{"formula": "RhSbS3", "sg": "Pnma", "xc": "DFT (r2SCAN)", "elastic modulus c11 [GPa]": 65.7, "elastic modulus c12 [GPa]": 39.5, "elastic modulus c13 [GPa]": 31.4, "elastic modulus c22 [GPa]": 155, "elastic modulus c23 [GPa]": 35.0, "elastic modulus c33 [GPa]": 83.4}
{"formula": "BaLa2ScO5", "sg": "Immm", "xc": "DFT (r2SCAN)", "elastic modulus c44 [GPa]": 47.1, "elastic modulus c55 [GPa]": 70.6, "elastic modulus c66 [GPa]": 48.9}
{"formula": "zinc metagermanate ilmenite", "xc": "DFT (r2SCAN)", "elastic modulus c15 [GPa]": -4.0}
{"formula": "Ba4GeN4", "sg": "P-1", "xc": "DFT (r2SCAN)", "elastic modulus c44 [GPa]": 18.7, "elastic modulus c55 [GPa]": 24.0, "elastic modulus c66 [GPa]": 18.3, "elastic modulus c14 [GPa]": -4.9, "elastic modulus c15 [GPa]": 13.7, "elastic modulus c16 [GPa]": -4.0}